DFT results

* CuGa2O(SeO3)3 (Pmna): r2SCAN shifted to the HSE06 gap static refractive index n(0) 1.82, optical permittivity ε<sub>opt</sub> 3.33, real part of the complex refractive index at 589 nm 1.85, long-wavelength birefringence 0.102, 589 nm birefringence 0.116, Abbe number (ν<sub>d</sub>) 36
* Sr<sub>3</sub>As<sub>2</sub> (tristrontium diarsenide) (Pnma, no. 62): r2SCAN+rVV10 shifted to the HSE06 gap static refractive index n(0) 2.79, optical permittivity ε<sub>opt</sub> 7.80, real part of the complex refractive index at 589 nm 3.35, long-wavelength birefringence 0.016, 589 nm birefringence 0.501, photon energy hν at the 1 per micron onset of direct absorption 1.58 eV
* FrK4I5 (Immm): r2SCAN+rVV10 shifted to the HSE06 gap static refractive index n(0) 1.72, optical permittivity ε<sub>opt</sub> 2.97, real part of the complex refractive index at 589 nm 1.76, long-wavelength birefringence 0.005, 589 nm birefringence 0.006, Abbe number (ν<sub>d</sub>) 27
* Cl<sub>8</sub>Cs<sub>3</sub>KMg<sub>2</sub> (P-3m1, no. 164): r2SCAN+rVV10 shifted to the HSE06 gap static refractive index n(0) 1.58, optical permittivity ε<sub>opt</sub> 2.49, real part of the complex refractive index at 589 nm 1.60, long-wavelength birefringence 0.021, 589 nm birefringence 0.023, Abbe number (ν<sub>d</sub>) 50